DFT results

HfZn2Ge2 (space group Cmcm) was studied in DFT (r2SCAN), where its resistivity times mean free path along worst axis equals 30.7 ×10⁻¹⁶ Ω m².
Ba4AgAl (space group P4/mmm) was studied in r²SCAN+rVV10, where its resistivity times mean free path along worst axis equals 432 ×10⁻¹⁶ Ω m².